First-principles data

## CdCuCsSe₂ (space group Cmme)
vdW-DF2 results
cell volume V (20 atoms): 670.0 Å³

## AsGaO2S (space group P4mm)
r2SCAN+rVV10 results
cell volume V (Z = 1): 70.65 Å³

## Al₆As₅Sb (space group P3m1)
MACE-MPA-0+D3(BJ) (machine-learned potential) results
cell volume V (12 atoms): 283.0 Å³

## Sn₂WZrSe₆S₂ (space group C2/m)
r2SCAN results
cell volume V: 619.2 Å³
number of atoms in the cell: 24

## VS₂Br₂ (space group C2/m)
r2SCAN+rVV10 results
cell volume V: 464.4 Å³
number of atoms in the cell: 20
volume per atom: 23.22 Å³

## InCd₂LiSe₄ (space group I-42m)
MS0 results
cell volume V: 442.4 Å³
number of atoms in the cell: 16

## ditungsten carbide (space group Pbcn)
r2SCAN results
cell volume V (12 atoms): 149.3 Å³

## lead fluoride (space group Pnma)
r2SCAN results
cell volume V: 245.2 Å³
number of atoms in the cell: 12
volume per atom: 20.43 Å³

## Sn₄VS₆Se₄ (space group P3m1)
rVV10 results
cell volume V (15 atoms): 357.8 Å³
volume per atom: 23.85 Å³

## indium monoxide (space group I4/mmm)
r2SCAN results
cell volume V (8 atoms): 146.4 Å³

## cubic gadolinium aluminate
r2SCAN results
cell volume V: 50.85 Å³
number of formula units Z: 1

## NpKO₃ (space group Pnma)
r2SCAN+U results
cell volume V: 318.6 Å³
number of formula units Z: 4
volume per atom: 15.93 Å³

## W₈ScCu₄Y₃O₃₂ (space group C2)
HSE06 results
cell volume V (96 atoms): 1171 Å³

## Sn₂NbS₃Te₂Se (space group Cm)
r2SCAN+D3(BJ) results
cell volume V (Z = 2): 488.5 Å³

## Al5SbAs4 (space group Immm)
SevenNet-0 (machine-learned potential) results
cell volume V (20 atoms): 393.7 Å³

## InBiO4 (space group C2/c)
PBEsol results
cell volume V (24 atoms): 302.2 Å³

## FeSc₂Hf₄Sb₂ (space group Amm2)
PBE results
cell volume V (Z = 2): 379.4 Å³
volume per atom: 21.08 Å³

## In3GaAs4 (space group P3m1)
r2SCAN results
cell volume V: 216.7 Å³
number of atoms in the cell: 8

## In₂IrSr₂ (space group C2/m)
MACE-MPA-0 (machine-learned potential) results
cell volume V (20 atoms): 589.4 Å³

## Sr₄Te₃S (space group Pm-3m)
r2SCAN results
cell volume V: 283.9 Å³
number of formula units Z: 1

## MoNb₆Ta₅ (space group Cmmm)
r2SCAN results
cell volume V (Z = 2): 427.4 Å³

## TiSnSb (space group Fddd)
r2SCAN+rVV10 results
cell volume V (48 atoms): 1035 Å³
volume per atom: 21.56 Å³

## Cu₂CoRuTi₄ (space group P4mm)
PBEsol results
cell volume V: 109.6 Å³
number of atoms in the cell: 8
volume per atom: 13.70 Å³

## CaKP (space group P4/nmm)
PET-MAD-S 1.6 (machine-learned potential) results
cell volume V: 161.7 Å³
number of formula units Z: 2